Calculated properties

Task: estimate the r²SCAN + spin-orbit coupling result for holes in Zn2SeS (space group P-4m2).
Answer: Seebeck coefficient S at T = 900 K and doping concentration 1e+18 cm⁻³ 703 uV/K, Seebeck coefficient S at T = 900 K and doping concentration 1e+19 cm⁻³ 505 uV/K, Seebeck coefficient S at T = 900 K and doping concentration 1e+20 cm⁻³ 313 uV/K and Seebeck coefficient S at T = 900 K and doping concentration 1e+21 cm⁻³ 151 uV/K